{"formula": "Mn9Cd3CN2", "sg": "#164", "xc": "GGA-PBEsol", "volume of the conventional unit cell [Å³]": 171.0, "number of formula units Z": 1, "volume per atom [Å³]": 11.40}
{"formula": "tungsten molybdenum silicide (WMoSi2)", "sg": "#44", "xc": "rMS-RPBEl", "unit-cell volume [Å³]": 117.9, "number of formula units Z": 2}